Q: What does r2SCANh give for HfLiO<sub>3</sub>Rb in No. 63?
A: The calculated bandgap energy is 5.5 eV.

Task: estimate the HSE06+D3 result for TlOH in Pnma.
Answer: calculated bandgap energy 2.5 eV

Q: What does DFT (r2SCAN) give for GeRh<sub>2</sub> in No. 62?
A: The calculated bandgap energy is 0.0 eV.

Q: What does hybrid DFT (HSE06) give for CsAuClF2 in I4/mmm?
A: The calculated bandgap energy is 2.7 eV.

Q: What does GW (G0W0 from PBE) give for alpha-AlLiO<sub>2</sub> in No. 166 (at 4.5 GPa)?
A: The calculated bandgap energy is 9.6 eV.

Q: What does r2SCAN+U give for CrMgMoO<sub>4</sub> in No. 115?
A: The calculated bandgap energy is 2.8 eV.

Q: What does hybrid DFT (HSE06) give for AsBrIn<sub>2</sub>Se in No. 31?
A: The calculated bandgap energy is 1.6 eV.

Q: What does r2SCAN+SOC give for Pt<sub>3</sub>Th in No. 194?
A: The calculated bandgap energy is 0.0 eV.